tetragonal CH₄N₂O [P4/nmm]; rev-vdW-DF2; unit cell volume (16 atoms): 141.7 Å³
tetragonal CdCs₃Br₅ [I4/mcm]; DFT (PBE); unit cell volume: 1577 Å³; number of atoms in the cell: 36; volume per atom: 43.80 Å³
AlB2-type scandium diboride; PET-OMat-S (machine-learned potential); unit cell volume (3 atoms): 30.19 Å³
orthorhombic VRb₂As₂ [Ibam]; r2SCAN+rVV10; unit cell volume (Z = 4): 639.8 Å³
B5P2AsBiSb [P1]; hybrid DFT (HSE06); unit cell volume (10 atoms): 145.4 Å³
Cs2SiF6 [Fm-3m]; PET-MAD-S 1.6+D3(BJ) (machine-learned potential); unit cell volume: 686.5 Å³; number of formula units Z: 4; volume per atom: 19.07 Å³
trigonal NbTaC [P3m1]; DFT (PBEsol); unit cell volume (3 atoms): 41.15 Å³; volume per atom: 13.72 Å³
o-lithium borohydride; B3LYP; unit cell volume (24 atoms): 217.4 Å³